Computed values

BaZrGe₂O₇ (C2, No. 5), temperature: 600 K; r²SCAN; frequency below which heat is carried (50%) 68 cm-1; frequency below which heat is carried (90%) 266 cm-1
KLuS₂ (R3̄m, No. 166), temperature: 300 K; r²SCAN; frequency below which heat is carried (50%) 62 cm-1; frequency below which heat is carried (90%) 123 cm-1
BaSrTe₄ (P4/nbm, No. 125), temperature: 300 K; r²SCAN+rVV10; frequency below which heat is carried (50%) 36 cm-1; frequency below which heat is carried (90%) 77 cm-1
Bi₂IrO₆ (Pc, No. 7), temperature: 300 K; r²SCAN; frequency below which heat is carried (50%) 62 cm-1; frequency below which heat is carried (90%) 400 cm-1
Ba2HI2F (P-4m2), at 600 K; r²SCAN+rVV10; frequency below which heat is carried (50%) 48 cm-1; frequency below which heat is carried (90%) 84 cm-1
KSnPS4 (P21/c), at 300 K; r²SCAN; frequency below which heat is carried (50%) 22 cm-1; frequency below which heat is carried (90%) 109 cm-1
K₂SiAs₂ (Ibam, No. 72), temperature: 300 K; r²SCAN+rVV10; frequency below which heat is carried (50%) 41 cm-1; frequency below which heat is carried (90%) 169 cm-1
Ba₂MoO₅ (Pna2₁, No. 33), temperature: 600 K; r²SCAN; frequency below which heat is carried (50%) 43 cm-1; frequency below which heat is carried (90%) 298 cm-1
Tl₂CdSnTe₄ (I4̄2m, No. 121), temperature: 300 K; r²SCAN+rVV10; frequency below which heat is carried (50%) 22 cm-1; frequency below which heat is carried (90%) 82 cm-1
LiVO2(TeO3) (P212121), at 300 K; r²SCAN; frequency below which heat is carried (50%) 43 cm-1; frequency below which heat is carried (90%) 207 cm-1
CrGe (P2₁3, No. 198), temperature: 300 K; r²SCAN; frequency below which heat is carried (50%) 52 cm-1; frequency below which heat is carried (90%) 124 cm-1
MnRhSe₂ (Pmm2, No. 25), temperature: 300 K; r²SCAN+rVV10; frequency below which heat is carried (50%) 34 cm-1; frequency below which heat is carried (90%) 75 cm-1